Calculated properties

Ni6PdPt5 (No. 71) was studied in DFT-r2SCAN, where its conventional cell volume equals 313.9 Å³ and its number of formula units Z equals 2. Within DFT-HSE06, V2CuO6 (No. 38) is found to have a conventional cell volume of 263.7 Å³, a number of formula units Z of 2 and a volume per atom of 14.65 Å³. Within r2SCAN+rVV10, Ta3NaO7 (No. 119) is found to have a unit cell volume (22 atoms) of 262.5 Å³. Cs2CoMnF6 (Fm-3m) was studied in r2SCAN+rVV10, where its unit cell volume (Z = 4) equals 610.4 Å³. PdPtSe4 (No. 12) was studied in r2SCAN+D3(BJ), where its volume of the conventional unit cell (12 atoms) equals 242.5 Å³ and its volume per atom equals 20.21 Å³. Within DFT-r2SCAN, SnPb2MgTe4 (No. 12) is found to have a unit cell volume (Z = 2) of 514.2 Å³. AuSrSF (No. 67) was studied in DFT-r2SCAN, where its unit cell volume (Z = 4) equals 315.4 Å³. SiO2 (C2/m) was studied in DFT-r2SCAN, where its unit cell volume (30 atoms) equals 305.4 Å³. Within DFT-r2SCAN, Ga2BeGeN4 (No. 121) is found to have a unit cell volume (16 atoms) of 164.6 Å³. Within DFT-r2SCAN, Ru4FeSi (No. 187) is found to have a volume of the unit cell (Z = 1) of 78.96 Å³ and a volume per atom of 13.16 Å³. Within DFT-HSE06, InZn2PN4 (No. 31) is found to have a conventional cell volume (16 atoms) of 184.2 Å³. Within DFT-PBE, body-centered tetragonal In is found to have a unit cell volume of 54.72 Å³ and a number of atoms in the cell of 2. Within DFT-HSE06, BeMgSbH (No. 156) is found to have a cell volume of 61.49 Å³ and a number of formula units Z of 1. Within DFT-PBEsol, α-TeVO4 (P21/c) is found to have a volume of the unit cell of 295.9 Å³ and a number of formula units Z of 4. Within DFT-r2SCAN, pyrochlore Hf2Pr2O7 is found to have a volume of the unit cell of 1230 Å³, a number of atoms in the cell of 88 and a volume per atom of 13.98 Å³. Within DFT-r2SCAN, Pd6LaLiB (No. 216) is found to have a unit cell volume (Z = 4) of 565.6 Å³. Within DFT-PBEsol, ordered Nb0.25Ta0.75 (No. 123) is found to have a unit cell volume of 70.50 Å³ and a number of atoms in the cell of 4. WCoP (No. 62) was studied in PET-OMAD-S (machine-learned potential), where its unit cell volume (12 atoms) equals 142.6 Å³ and its volume per atom equals 11.88 Å³. Within PET-MAD-S 1.6 (machine-learned potential), HgZn2Au2Y2 (No. 12) is found to have a volume of the unit cell of 287.4 Å³, a number of atoms in the cell of 14 and a volume per atom of 20.53 Å³. ordered BaZr0.5Ti0.5O3 (No. 123) was studied in DFT-PBEsol, where its unit cell volume equals 136.5 Å³ and its number of atoms in the cell equals 10. ScNaCs2F6 (No. 225) was studied in SevenNet-l3i5+D3(BJ) (machine-learned potential), where its unit cell volume (Z = 4) equals 700.3 Å³. Within DFT-PBEsol, In3ScBi2N6 (No. 5) is found to have a cell volume V of 330.3 Å³ and a number of formula units Z of 2. WSi2N4 (No. 194) was studied in DFT-r2SCAN, where its cell volume equals 147.0 Å³ and its number of formula units Z equals 2. Ga2Y (No. 191) was studied in HSE06+D3, where its volume of the conventional unit cell (3 atoms) equals 59.82 Å³. rhombohedral Ni3C was studied in DFT-PBEsol, where its unit cell volume (hexagonal axes, Z = 6) equals 227.5 Å³ and its volume per atom equals 9.481 Å³. Within AM05, BaZn2Sb (P4mm) is found to have a unit cell volume (4 atoms) of 112.4 Å³. VP2O7 (No. 4) was studied in PBE+U, where its unit cell volume equals 262.4 Å³, its number of formula units Z equals 2 and its volume per atom equals 13.12 Å³. Within DFT-PBEsol, Ag2ZnCl4 (I-42m) is found to have a conventional cell volume (Z = 2) of 371.4 Å³ and a volume per atom of 26.53 Å³. Within DFT (LDA), hexagonal diamond Sn (P63/mmc) is found to have a cell volume V of 136.8 Å³ and a number of atoms in the cell of 4. MgHgPb2As4 (I-4) was studied in MACE-MPA-0 (machine-learned potential), where its unit cell volume equals 487.1 Å³, its number of formula units Z equals 2 and its volume per atom equals 30.44 Å³. Bi3SbS4O4 (No. 38) was studied in DFT-PBEsol, where its unit cell volume equals 436.6 Å³ and its number of atoms in the cell equals 24. ZrCaSe3 (No. 62) was studied in DFT-r2SCAN, where its unit cell volume equals 565.6 Å³, its number of formula units Z equals 4 and its volume per atom equals 28.28 Å³.